Simulation summary

Crystal; Space group; Method; Magnetic moment per formula unit [μB]
iron osmium oxide (Fe₂OsO₆); #162; r2SCAN+U; 8.00
Al6Ge5; R-3c; r2SCAN meta-GGA; 0.00
intermetallic W₂MoZn₃Al₆; #11; r2SCAN+rVV10; 0.00
intermetallic MnAu₂; #139; optB88-vdW; 4.06